Formula; Symmetry; Case; Method; Result
NbRh3; Pm-3m, #221; on the lattice of HfRh3; DFT (r2SCAN); "electron-phonon coupling constant λ 0.285; electrons' mean free path at 300 K 11.26 nm"
Al2Ge; I4/mcm; -; DFT (PBEsol); volume 18 Å³/atom